We ran r²SCAN+rVV10 on ZnC8O4F4·4H2O (space group P-1) (remark: without LO-TO splitting) and found that its highest-frequency Γ mode without LO–TO splitting is 3744 1/cm.
When GaTlFr2Cl6 (space group Fm-3m) is calculated with PBE0-1/3 (remark: without LO-TO splitting), the highest-frequency Γ mode without LO–TO splitting is 292 1/cm.
We ran HSE on Ni2GeO4 (space group Fd-3m) (remark: without LO-TO splitting) and found that its highest-frequency Γ mode without LO–TO splitting is 771 1/cm.
When TiWCN (space group R3m) (under an applied pressure of 7.5 GPa) is calculated with HSE (remark: without LO-TO splitting), the highest-frequency Γ mode without LO–TO splitting is 749 1/cm.
When Ba2ZnGe2O7 (space group P-421m) is calculated with r²SCAN (remark: without LO-TO splitting), the highest-frequency Γ mode without LO–TO splitting is 838 1/cm.
When Sn4Zn3BaO12 (space group Im-3) is calculated with r²SCAN (remark: without LO-TO splitting), the highest-frequency Γ mode without LO–TO splitting is 674 1/cm.
We ran HSE on ZnAuNiSr (space group R3m) (remark: without LO-TO splitting) and found that its highest-frequency Γ mode without LO–TO splitting is 201 1/cm.
When HgBeS2 (space group I-42d) is calculated with r²SCAN (remark: without LO-TO splitting), the highest-frequency Γ mode without LO–TO splitting is 522 1/cm.
When CuAg2RuO4 (space group P2/m) is calculated with MACE-MPA-0 (machine-learned potential) (remark: without LO-TO splitting), the highest-frequency Γ mode without LO–TO splitting is 552 1/cm.
We ran GGA-PBEsol on SnAs (space group P63/mmc) (remark: without LO-TO splitting) and found that its highest-frequency Γ mode without LO–TO splitting is 181 1/cm.
When Zr2RuZn (space group P4/mmm) is calculated with GGA-PBEsol (remark: without LO-TO splitting), the highest-frequency Γ mode without LO–TO splitting is 225 1/cm.
We ran r²SCAN on CdNaCsS2 (space group I-4m2) (remark: without LO-TO splitting) and found that its highest-frequency Γ mode without LO–TO splitting is 292 1/cm.
When InNi2Ti (space group Fm-3m) is calculated with PET-OMat-S (machine-learned potential) (remark: without LO-TO splitting), the highest-frequency Γ mode without LO–TO splitting is 215 1/cm.
When AgB2O4 (space group I-42d) is calculated with r²SCAN (remark: without LO-TO splitting), the highest-frequency Γ mode without LO–TO splitting is 1136 1/cm.
When Sr2AlNbO6 (space group Fm-3m) is calculated with r²SCAN (remark: without LO-TO splitting), the highest-frequency Γ mode without LO–TO splitting is 849 1/cm.
When cubic pyrochlore Ta2Ca2O7 is calculated with r²SCAN (remark: without LO-TO splitting), the highest-frequency Γ mode without LO–TO splitting is 911 1/cm.
We ran GGA-PBEsol on CrNb6 (space group C2/m) (uniaxial strain ∥ [100]: +1%) (remark: without LO-TO splitting) and found that its highest-frequency Γ mode without LO–TO splitting is 234 1/cm.
When Sr2Ru4Si3Ge (space group Amm2) (at 10 GPa) is calculated with r²SCAN (remark: without LO-TO splitting), the highest-frequency Γ mode without LO–TO splitting is 434 1/cm.
We ran HSE06+D3 on hexagonal close-packed Ar (under an applied pressure of 4 GPa) (remark: without LO-TO splitting) and found that its highest-frequency Γ mode without LO–TO splitting is 152 1/cm.
When Cs2Cu3TiF12 (space group P21/c) is calculated with r²SCAN (remark: without LO-TO splitting), the highest-frequency Γ mode without LO–TO splitting is 610 1/cm.
When NiRu2W (space group I4/mmm) is calculated with SevenNet-0 (machine-learned potential) (remark: without LO-TO splitting), the highest-frequency Γ mode without LO–TO splitting is 178 1/cm.
When Sc2Ni2Ge (space group Immm) is calculated with GGA-PBEsol (remark: without LO-TO splitting), the highest-frequency Γ mode without LO–TO splitting is 279 1/cm.
We ran r²SCAN on AuCuK2O4 (space group Amm2) (remark: without LO-TO splitting) and found that its highest-frequency Γ mode without LO–TO splitting is 644 1/cm.
We ran PET-MAD-S 1.6 (machine-learned potential) on HgZnAg8Ca2 (space group P-6m2) (in the unit cell of Sr2Ag8ZnHg) (remark: without LO-TO splitting) and found that its highest-frequency Γ mode without LO–TO splitting is 205 1/cm.